Simulation summary

Compound	Space group	Case	Theory	Result
Mg6IrPd2	P-3m1	-	DFT-r2SCAN	theoretical energy gap including spin-orbit interaction 0.00 eV
In7BiAg16B8S32	No. 82	-	DFT-HSE06	theoretical energy gap including spin-orbit interaction 1.78 eV; theoretical density 4.87 g/cm^3; energy relative to the most stable decomposition products 44 meV atom⁻¹
W0.119Mo0.881S2	No. 194	random solid solution	DFT-HSE06	theoretical energy gap including spin-orbit interaction 1.45 eV; theoretical minimum of E_c(k) − E_v(k) over the k-points evaluated 2.15 eV; theoretical band-gap bowing 0.25 eV; band gap bowing with SOC 0.33 eV
Ag3Pt	No. 221	-	DFT-r2SCAN	theoretical energy gap including spin-orbit interaction 0.00 eV
Cs2Tl2Te2Se	C2/m	-	DFT-HSE06	theoretical energy gap including spin-orbit interaction 0.00 eV
ZnIrFeTa	No. 216	-	DFT-r2SCAN	theoretical energy gap including spin-orbit interaction 0.00 eV
SnRh9Hf2	No. 123	-	DFT-r2SCAN	theoretical energy gap including spin-orbit interaction 0.00 eV
AlHf2Ge	No. 11	-	DFT-r2SCAN	theoretical energy gap including spin-orbit interaction 0.00 eV
Pb23GeO24	No. 38	-	HSE06+D3	theoretical energy gap including spin-orbit interaction 1.53 eV; theoretical density 9.59 g/cm^3; energy relative to the most stable decomposition products 31 meV atom⁻¹
MnSb4O12	No. 1	-	DFT-HSE06	theoretical energy gap including spin-orbit interaction 2.99 eV
In2Po3	No. 44	-	DFT-HSE06	theoretical energy gap including spin-orbit interaction 0.09 eV
InGeTe	No. 166	-	DFT-HSE06	theoretical energy gap including spin-orbit interaction 0.00 eV